vdW-DF3-opt2 predicts that Ta₄BaO₆ in P4/mmm has a unit cell volume of 143.5 Å³ and a number of atoms in the cell of 11.